[r2SCAN meta-GGA] HfPdAgAl [F-43m]: electrons per atom (filled shells, Hf 5d) = 3.1, band centre from the Fermi level (filled shells, Hf 5d) = -2.72 eV, electrons per atom (filled shells, Pd 4d) = 9.2, band centre from the Fermi level (filled shells, Pd 4d) = -3.74 eV, electrons per atom (filled shells, Ag 4d) = 9.7, band centre from the Fermi level (filled shells, Ag 4d) = -5.90 eV
[r2SCAN+rVV10] monoclinic K₂Cu₂NpSe₄ [C2/m]: electrons per atom (filled shells, K 3p) = 6.0, band centre from the valence band top (filled shells, K 3p) = -14.42 eV, electrons per atom (filled shells, Cu 3d) = 9.7, band centre from the valence band top (filled shells, Cu 3d) = -2.15 eV, electrons per atom (filled shells, Np 6d) = 2.4, electrons per atom (filled shells, Np 5f) = 4.0
[r2SCAN meta-GGA] tetragonal BaCu₅AuP₂ [P4/mmm]: electrons per atom (filled shells, Ba 5p) = 6.0, band centre from the Fermi level (filled shells, Ba 5p) = -13.79 eV, electrons per atom (filled shells, Cu 3d) = 9.8, band centre from the Fermi level (filled shells, Cu 3d) = -2.99 eV, electrons per atom (filled shells, Au 5d) = 9.8, band centre from the Fermi level (filled shells, Au 5d) = -4.70 eV
[r2SCAN meta-GGA] Y3Ir2Cu2Si4 [Immm]: electrons per atom (filled shells, Si 3p) = 3.1, band centre from the Fermi level (filled shells, Si 3p) = -3.53 eV
[r2SCAN meta-GGA] orthorhombic Ti₆FeCo₅ [Cmmm]: electrons per atom (filled shells, Ti 3d) = 2.9, band centre from the Fermi level (filled shells, Ti 3d) = -2.34 eV, electrons per atom (filled shells, Fe 3d) = 6.9, band centre from the Fermi level (filled shells, Fe 3d) = -2.02 eV, electrons per atom (filled shells, Co 3d) = 7.8, band centre from the Fermi level (filled shells, Co 3d) = -2.64 eV
[r2SCAN meta-GGA] La2PdGa7 [P4mm]: electrons per atom (filled shells, La 5d) = 2.1, band centre from the Fermi level (filled shells, La 5d) = -2.59 eV, electrons per atom (filled shells, La 4f) = 0.2, band centre from the Fermi level (filled shells, La 4f) = -1.62 eV, electrons per atom (filled shells, Pd 4d) = 9.2, band centre from the Fermi level (filled shells, Pd 4d) = -3.68 eV
[r2SCAN+rVV10] orthorhombic La₃BiTe₆ [Cmc2₁]: electrons per atom (filled shells, La 5d) = 1.9, electrons per atom (filled shells, La 4f) = 0.2, band centre from the valence band top (filled shells, La 4f) = -1.14 eV, electrons per atom (filled shells, Bi 6s) = 1.9, band centre from the valence band top (filled shells, Bi 6s) = -10.96 eV, electrons per atom (filled shells, Bi 6p) = 2.6
[r2SCAN meta-GGA] orthorhombic Ta₃V₂B₆ [Cmmm]: electrons per atom (filled shells, Ta 5d) = 3.9, band centre from the Fermi level (filled shells, Ta 5d) = -4.00 eV, electrons per atom (filled shells, V 3d) = 3.9, band centre from the Fermi level (filled shells, V 3d) = -2.64 eV, electrons per atom (filled shells, B 2p) = 2.6, band centre from the Fermi level (filled shells, B 2p) = -5.37 eV
[r2SCAN+U] monoclinic BaZnCoF₆ [C2/c]: electrons per atom (filled shells, Ba 5p) = 6.0, band centre from the valence band top (filled shells, Ba 5p) = -10.77 eV, electrons per atom (filled shells, Zn 3d) = 10, band centre from the valence band top (filled shells, Zn 3d) = -4.12 eV, electrons per atom (filled shells, Co 3d) = 7.1, band centre from the valence band top (filled shells, Co 3d) = -2.08 eV
[r2SCAN meta-GGA] tetragonal LaPt₃Sn [I4mm]: electrons per atom (filled shells, La 5d) = 2.1, band centre from the Fermi level (filled shells, La 5d) = -3.03 eV, electrons per atom (filled shells, La 4f) = 0.2, band centre from the Fermi level (filled shells, La 4f) = -2.17 eV, electrons per atom (filled shells, Pt 5d) = 9.0, band centre from the Fermi level (filled shells, Pt 5d) = -3.35 eV
[r2SCAN meta-GGA] tetragonal La₂CuN₂ [I4/mmm]: electrons per atom (filled shells, N 2p) = 4.0, band centre from the Fermi level (filled shells, N 2p) = -3.36 eV
[r2SCAN meta-GGA] orthorhombic Au₂MnGe [Pmma]: electrons per atom (filled shells, Ge 4p) = 3.0, band centre from the Fermi level (filled shells, Ge 4p) = -3.64 eV
[r2SCAN meta-GGA] BaPd2S3 [P41212]: electrons per atom (filled shells, Ba 5p) = 6.0, band centre from the valence band top (filled shells, Ba 5p) = -12.92 eV, electrons per atom (filled shells, Pd 4d) = 8.9, band centre from the valence band top (filled shells, Pd 4d) = -2.69 eV, electrons per atom (filled shells, S 3p) = 4.8, band centre from the valence band top (filled shells, S 3p) = -2.85 eV
[r2SCAN+rVV10] trigonal BaZn₂SnCl₈ [P3̄]: electrons per atom (filled shells, Sn 5p) = 1.3, electrons per atom (filled shells, Cl 3p) = 5.6, band centre from the valence band top (filled shells, Cl 3p) = -2.67 eV
[r2SCAN meta-GGA] orthorhombic TaMo₇ [Pmmm]: electrons per atom (filled shells, Ta 5d) = 3.9, band centre from the Fermi level (filled shells, Ta 5d) = -2.59 eV, electrons per atom (filled shells, Mo 4d) = 5.2, band centre from the Fermi level (filled shells, Mo 4d) = -2.80 eV
[r2SCAN meta-GGA] hexagonal Nb₄ZnSnC₂ [P6̄m2]: electrons per atom (filled shells, Sn 5p) = 2.7, band centre from the Fermi level (filled shells, Sn 5p) = -3.95 eV, electrons per atom (filled shells, C 2p) = 3.2, band centre from the Fermi level (filled shells, C 2p) = -4.71 eV